Simulation summary

Within r²SCAN+U+rVV10, SrFe2I8 (C2/m, #12) is found to have a magnitude of the spin contribution to the iron magnetic moment in the presence of SOC of 3.79 Bohr magnetons.